Calculated properties

Task: estimate the DFT-r2SCAN result for Mg3Pd2Au2H2 [I4/mmm].
Answer: magnetic moment 0.00 μB/formula unit

Q: What does DFT-PBEsol give for LaMnNP [P4/nmm]?
A: The magnetic moment is 1.44 μB/formula unit.

Task: estimate the r2SCAN+rVV10 result for BaLaMgRuO6 [I-4].
Answer: magnetic moment 0.00 μB/formula unit

Task: estimate the r2SCAN+rVV10 result for KCuH2 [I4/mcm].
Answer: magnetic moment 0.00 μB/formula unit